Simulation summary

At the r2SCAN+U+rVV10 level, VS2F5 (P1) shows a normalized volume derivative of the magnetic moment, (V/M)(dM/dV) of 1.19.
According to SCAN, cubic perovskite PbVO₃ (remark: doubtful: it includes the strain energy of another functional's geometry) has a ΔE_f of -2.1 eV atom⁻¹.
According to Stillinger-Weber (force field), CdHg₂S₂Se (R3m, rhombohedral) has an elastic constant C44 of 23.93 GPa, a Voigt-Reuss-Hill Poisson ratio ν_VRH of 0.313, an isotropic aggregate V_P of 3.734 km s⁻¹, an aggregate shear-wave velocity V_S of 1.950 km s⁻¹ and an elastic Debye temperature θ_D of 219.3 K.
According to r2SCAN+rVV10, BaZnBi₂ (P4/nmm, tetragonal) has a DOS at the Fermi level of 0.15 per eV per atom.
According to SCAN+rVV10, Cu₂ZnIn₂Se₄S (Cm, monoclinic) (remark: doubtful: it includes the strain energy of another functional's geometry) has a ΔE_f of -0.6 eV atom⁻¹.
According to r2SCAN shifted to the HSE06 gap, Na4U3RuN8 (R-3m) has a n(E ⊥ c) at 589 nm of 3.87 and a refractive index n_c at 589 nm of 2.47.
At the r2SCAN+rVV10 level, CoIrTe4 (P2/m) shows an imaginary part of the dielectric constant due to interband transitions at 0.5 eV of 37, an imaginary part of the dielectric constant due to interband transitions at 0.75 eV of 25, an imaginary part of the dielectric constant due to interband transitions at 1 eV of 24, an imaginary part of the dielectric constant due to interband transitions at 1.25 eV of 20, an imaginary part of the dielectric constant due to interband transitions at 1.5 eV of 18 and an imaginary part of the dielectric constant due to interband transitions at 2 eV of 18.
According to r2SCAN with HSE06 band edges, substitutional Sr on the Y site in cubic yttrium oxide (Ia3̄, cubic) (8a (0, 0, 0)) (remark: further charges may be stable) has an E(0/1-) - E_VBM of 1.03 eV and an E_CBM - E(0/1-) of 4.62 eV.
According to HSE06 + spin-orbit coupling, holes in Ge₃F₈ (P2₁/c, monoclinic) has a Seebeck coefficient at 600 K and a carrier concentration of 1e+18 cm⁻³ of 740 μV/K, a Seebeck coefficient at 600 K and a carrier concentration of 1e+19 cm⁻³ of 541 μV/K, a Seebeck coefficient at 600 K and a carrier concentration of 1e+20 cm⁻³ of 344 μV/K and a Seebeck coefficient at 600 K and a carrier concentration of 1e+21 cm⁻³ of 156 μV/K.
At the r2SCAN meta-GGA level, FeCu2Al4 (I4/mmm) shows a ΔE_f of -0.2 eV atom⁻¹.
According to r2SCAN+rVV10, CsAu (110) on top of Ge (100), fit 4 has a work of separation of 0.789 J m⁻², a shortest nearest-neighbor distance across the interface of 2.52 Å and an interface dipole of -2.08 eV.
According to HSEsol, NaCu15Zn8Sn8OTe7Se24 (P1) has a magnetic moment of 0.0 Bohr magnetons per atom.
According to r2SCAN with HSE06 band edges, substitutional Eu on the Mg site in Mg₆SeS₅ (C2/m, monoclinic) (Wyckoff position 8j (0.24, 0.33, 0.75), chemical potential limit giving the lowest defect formation energy) has a formation energy at the VBM for charge state +2 of -0.02 eV, a formation energy at the VBM for charge state +1 of -0.40 eV, a formation energy at the VBM for charge state 0 of 1.02 eV and a formation energy at the VBM for charge state -1 of 5.11 eV.
According to r2SCAN meta-GGA, Y3InO6 (Cmc21) has a valence-band separation E_v1 − E_v2 of 0.00 eV.
According to r2SCAN meta-GGA, Rb₂K₄Zn₂O₅ (C2/m, monoclinic) has a d_NN(Zn–O) of 1.86 Å, a d_NN(K–O) of 2.58 Å and a d_NN(Rb–O) of 2.97 Å.
According to DFT (PBEsol), a neutral S monovacancy (next to 1 Pt and 2 Sn) in a sheet of TaSnPtS₆ (cell size N_atoms = 27) (remark: doubtful) has a work function φ of 5.3 eV.
At the r2SCAN meta-GGA level, GaSi (P-1) shows a density of 4.08 g/cc, a formation energy with respect to competing phases of 25 meV atom⁻¹, an atomization energy per atom of 3.73 eV atom⁻¹ and a density of states at the Fermi level of 0.12 per eV per atom.
According to r2SCAN+rVV10, Cu₂ScSb₂O₄Se₂ (I4/mmm, tetragonal) has a Cu-3d N(E_F) per eV per Cu atom of 0.29, a Sc-3d N(E_F) per eV per Sc atom of 0.016, a Sb-5s N(E_F) per eV per Sb atom of 0.034, a Sb-5p N(E_F) per eV per Sb atom of 0.036, an O-2p N(E_F) per eV per O atom of 0.015 and a Se-4p N(E_F) per eV per Se atom of 0.52.
At the r2SCAN+U level, Na₇Fe₃O₈ (P1̄, triclinic) shows an elastic stiffness constant C45 of -1.4 GPa, an elastic stiffness constant C46 of -0.1 GPa and an elastic stiffness constant C56 of 0.8 GPa.
According to r2SCAN meta-GGA, ScFe₂Si₂ (Pbcm, orthorhombic) (T = 600 K) has a lattice thermal conductivity κ_L of 7.5 W/m-K, an isotopically pure κ_ph of 7.6 W/m-K, a κ_lat (grain size 100 nm) of 5.9 W/m-K, a thermal diffusivity due to phonons of 2.5 mm²/s, an isochoric heat capacity Cv of 3.03 MJ/(m³ K) and an anharmonic linewidth/frequency (heat-capacity-weighted, %) of 1.2.
At the r2SCAN meta-GGA level, LaAl₂C₂ (P3̄m1, trigonal) shows an imaginary part of the dielectric constant due to interband transitions at 3 eV of 7.0 and an imaginary part of the dielectric constant due to interband transitions at 5 eV of 12.
According to r2SCAN meta-GGA, Ba4AuIn3 (P4/mmm) has a theoretical bandgap energy of 0.0 eV.
At the r2SCAN + spin-orbit coupling level, SbXe₂F₉ (Cc, monoclinic) shows a VB spin splitting of 35 meV, a spin-splitting energy ΔE (CB) of 7 meV and a CB spin-splitting coefficient α of 0.09 eV Å.
At the HSE06 hybrid DFT level, Ti₃MoIr₂ (Cmmm, orthorhombic) (ε_biax = -0.5% in the (001) plane) shows a lowest optical-branch frequency at the BZ center (negative for an imaginary mode) of 117.6 cm⁻¹.